[r2SCAN meta-GGA] Ba₂Ni₂Sb₂N (space group C2/m, No. 12): (ρλ)_max (worst transport axis) = 88.1 ×10⁻¹⁶ Ω m², degree of spin polarization of the current = 20 %
[r2SCAN meta-GGA] Ti₂CuAl₂ (space group R3m, No. 160), +2% strain applied along the [0001] axis: atomic volume = 15.9 Å3/atom
[DFT (PBEsol)] U₄O₈Br₃Cl, 2D sheet (remark: doubtful): E_vac − EF = 5.61 eV
[r2SCAN+rVV10] Fr₄TiSe₄ (space group I-42m, No. 121): energy above hull (E_hull) = 0.0 meV per atom, calculated density = 5.48 g/cm3, E_form (SOC) = -1.422 eV atom⁻¹
[r2SCAN+rVV10 and r2SCAN] Cd₃Te₂S (space group P3m1, No. 156): αe = 0.351, polaron binding energy for electrons = 8.9 meV, polaron mass for electrons = 0.11 m₀, hole Fröhlich coupling constant = 0.797, Eb (hole polaron) = 20 meV, h⁺ polaron eff. mass = 0.68 m₀
[evGW0 from r2SCAN] AgCd₂AlS₄ (space group I-42m, No. 121): Eg^dir (evGW₀) = 2.93 eV
[r2SCAN+U] NaLiNpBr₆ (space group P-31c, No. 163): absolute local spin moment on Np including SOC = 2.84 Bohr magnetons, total spin magnetic moment with spin-orbit coupling = 2.88 μB per formula unit
[r2SCAN meta-GGA] Rh₂IrPt (space group Pmmm, No. 47): mean imaginary part of the interband dielectric function from 800 to 2500 nm = 105
[r2SCAN meta-GGA] Ca₃MoN₄ (space group Pmn2₁, No. 31): powder d_eff = 2.84 pm/V, max. d_SHG (all polarizations parallel) = 4.62 pm/V, Miller's delta = 0.046 pm/V
[r2SCAN meta-GGA] Sc₅Ga₂ (space group Ibam, No. 72): principal EFG component Vzz at the Ga site = 1.82 ×10²¹ V/m², gallium electric field gradient (EFG) asymmetry parameter = 0.42, magnitude of e²qQ/h at the Ga site = 7.54 MHz, highest nuclear quadrupole resonance frequency of gallium = 3.88 MHz
[r2SCAN meta-GGA] Na₃Fe₂IrAs₃ (space group Pmmn, No. 59): calculated VBM–CBM gap = 0.00 eV
[r2SCAN meta-GGA] Ti₂AuZn (space group Pmmm, No. 47): atomic volume = 16.1 Å3/atom
[r2SCAN meta-GGA] BiRhWO₆ (space group P3, No. 143): shear modulus μ = 45 GPa, Young's modulus E = 117 GPa
[r2SCAN meta-GGA] BaAg₃Cd₂(21-30) surface (space group P6/mmm, No. 191): E_vac − EF = 3.04 eV
[HSE06 + SOC] K2CdPb (space group Cmcm): Seebeck coefficient S of the undoped material at 300 K = -17 μV/K, Seebeck coefficient S of the undoped material at 600 K = -83 μV/K, Seebeck coefficient S of the undoped material at 900 K = -103 μV/K
[r2SCAN+rVV10] CuPtSe₂ (space group P2₁/m, No. 11): ΔHf = -0.30 eV atom⁻¹